{"formula": "TaPtSi", "sg": "Pnma", "xc": "DFT-r2SCAN", "calculated Eg [eV]": 0.00}
{"formula": "PtPd2", "sg": "Cmcm", "xc": "DFT-r2SCAN", "V/N [Å^3/atom]": 15.0}
{"formula": "ScPd6Ag", "sg": "P4/mmm", "xc": "DFT-r2SCAN", "electronic density of states at the Fermi level N(EF) [per eV per atom]": 0.82}
{"formula": "AlBS3", "sg": "Cmc21", "case": "300 K", "xc": "r2SCAN+rVV10", "cubic force at classical thermal amplitudes (% of harmonic)": 14, "four-phonon percentage of the total scattering rate of heat-carrying phonons": 3, "tunnelling contribution as a percentage of thermal conductivity": 1}
{"formula": "Rb2MnAlSe4", "sg": "Fddd", "xc": "r2SCAN+rVV10", "electric field gradient (EFG) Vzz at selenium nuclei [×10²¹ V/m²]": -13.3, "ηQ(Se)": 0.64}
{"formula": "Zr4GaSb", "sg": "P4/mcc", "xc": "DFT-r2SCAN", "electronic density of states at the Fermi level N(EF) [per eV per atom]": 0.51}
{"formula": "SrCuSb", "sg": "P63/mmc", "case": "strontium-site neodymium (Nd_Sr), optimal growth conditions for forming the defect", "xc": "r2SCAN+rVV10 with HSE06 band edges", "midgap formation energy [eV]": 0.90}
{"formula": "SbAsO3", "case": "neutral arsenic on the antimony site (As_Sb) in a sheet, 30-atom host supercell", "xc": "r2SCAN+D3(BJ)-ATM", "remark": "doubtful", "electron affinity χ [eV]": 1.76}